Crystal, Space group, Case, Functional, Remark, Result
monoclinic RbV₅S₈, No. 8, -, r2SCAN, -, second-order elastic constant C46 10.8 GPa
orthorhombic Y₆ScIn₅, No. 71, -, r2SCAN, -, average volume per atom 27 Å³ per atom
monoclinic GeSi₂As₃, No. 12, "As vacancy (VAs), site 4i at 0.34 0 0.95", r²SCAN+rVV10 with HSE06 band edges, further charges may be stable, unpaired electron number in the q = 0 state 1; unpaired electron number in the q = -1 state 0.00; unpaired electron number in the q = -2 state 1
WSeTe/ZrSSe heterobilayer, -, -, r²SCAN+rVV10, "unreliable, as it has next to no gap", interlayer adhesion energy 16.29 meV/Å²; interlayer separation 3.661 Å; interface dipole potential step -0.488 eV